First-principles data

orthorhombic Bi₂Ca₃O₇ (space group No. 36) was studied in r2SCAN, where its energy above the hull (EAH) equals 64 meV per atom, its cohesive energy (E_coh) equals 4.72 eV per atom, its DOS(E_F) equals 0.21 per eV per atom, its band value of the electronic specific heat coefficient equals 5.9 mJ/(mol K²), its calculated density equals 6.10 g/cm³ and its formation energy per atom including spin-orbit coupling equals -2.083 eV per atom.

cubic K₃MoS₄ (space group No. 217) was studied in PBEsol+DMFT, where its Sommerfeld constant equals 24.704 mJ/(mol K²).

monoclinic Ag₃Cl₆F₂Pt (space group No. 12) was studied in r2SCAN, where its energy above the hull (EAH) equals 43 meV per atom, its cohesive energy (E_coh) equals 2.78 eV per atom, its DOS(E_F) equals 0.22 per eV per atom, its band value of the electronic specific heat coefficient equals 6.4 mJ/(mol K²), its calculated density equals 4.97 g/cm³ and its formation energy per atom including spin-orbit coupling equals -0.800 eV per atom.

tetragonal Ba₂GaPd₄Sn₃ (space group No. 115) was studied in r2SCAN, where its energy above the hull (EAH) equals 36 meV per atom, its cohesive energy (E_coh) equals 4.03 eV per atom, its DOS(E_F) equals 0.64 per eV per atom, its band value of the electronic specific heat coefficient equals 15.2 mJ/(mol K²), its calculated density equals 7.85 g/cm³ and its formation energy per atom including spin-orbit coupling equals -0.719 eV per atom.